Y2Ni4InSi3 in P-4m2; r²SCAN; field gradient Vzz (Y) 3.79 ×10²¹ V/m²; field gradient's asymmetry (Y) 0.42; field gradient Vzz (In) -9.69 ×10²¹ V/m²; field gradient's asymmetry (In) 0.00; quadrupole coupling size (In) 181 MHz; highest NQR line (In) 30.1 MHz
Sr6Mg5In in Cmmm; r²SCAN; field gradient Vzz (In) -2.13 ×10²¹ V/m²; field gradient's asymmetry (In) 0.34; quadrupole coupling size (In) 39.7 MHz; highest NQR line (In) 6.55 MHz
Sc6Os7Al16 in Fm-3m; r²SCAN; field gradient Vzz (Sc) 5.83 ×10²¹ V/m²; field gradient's asymmetry (Sc) 0.00; quadrupole coupling size (Sc) 31.0 MHz; highest NQR line (Sc) 6.65 MHz
BaNiScS3 in Cmcm; r²SCAN; field gradient Vzz (Ba) -4.79 ×10²¹ V/m²; field gradient's asymmetry (Ba) 0.85; quadrupole coupling size (Ba) 27.4 MHz; highest NQR line (Ba) 15.2 MHz; field gradient Vzz (Ni) 9.82 ×10²¹ V/m²; field gradient's asymmetry (Ni) 0.34
gold oxychloride (AuOCl) in R-3; r²SCAN; field gradient Vzz (O) -11.8 ×10²¹ V/m²; field gradient's asymmetry (O) 0.31; quadrupole coupling size (O) 7.31 MHz; highest NQR line (O) 2.15 MHz; field gradient Vzz (Cl) 30.7 ×10²¹ V/m²; field gradient's asymmetry (Cl) 0.06
Sr2AuTe in Cmcm; r²SCAN+rVV10; field gradient Vzz (Te) 1.74 ×10²¹ V/m²; field gradient's asymmetry (Te) 0.23
PtSiSb in Pbca; r²SCAN; field gradient Vzz (Si) -5.18 ×10²¹ V/m²; field gradient's asymmetry (Si) 0.82; field gradient Vzz (Sb) -11.8 ×10²¹ V/m²; field gradient's asymmetry (Sb) 0.47; quadrupole coupling size (Sb) 155 MHz; highest NQR line (Sb) 44.8 MHz
Ca6Ge2NF in Fm-3m; r²SCAN; field gradient Vzz (F) 0.00 ×10²¹ V/m²
TlCuHfS3 in Cmcm; r²SCAN; field gradient Vzz (Tl) -5.36 ×10²¹ V/m²; field gradient's asymmetry (Tl) 0.42; field gradient Vzz (Cu) 0.30 ×10²¹ V/m²; field gradient's asymmetry (Cu) 0.90; quadrupole coupling size (Cu) 1.62 MHz; highest NQR line (Cu) 0.911 MHz
Pt2TiAl in C2/m; r²SCAN; field gradient Vzz (Ti) -2.45 ×10²¹ V/m²; field gradient's asymmetry (Ti) 0.20; quadrupole coupling size (Ti) 14.6 MHz; highest NQR line (Ti) 3.12 MHz; field gradient Vzz (Al) -1.73 ×10²¹ V/m²; field gradient's asymmetry (Al) 0.78
CuBe2GaSe4 in I-42m; r²SCAN; field gradient Vzz (Se) 13.4 ×10²¹ V/m²; field gradient's asymmetry (Se) 0.74
Nb4AuIn in Cmmm; r²SCAN; field gradient Vzz (In) -14.3 ×10²¹ V/m²; field gradient's asymmetry (In) 0.27; quadrupole coupling size (In) 267 MHz; highest NQR line (In) 44.2 MHz